lithium rhodate(IV) in C2/m, bands: r2scan, kelvin: 600 by r²SCAN+DMFT on the frontier bands at 600 K -> instantaneous local moment √⟨m_z²⟩ from DMFT for the frontier bands 1 Bohr magnetons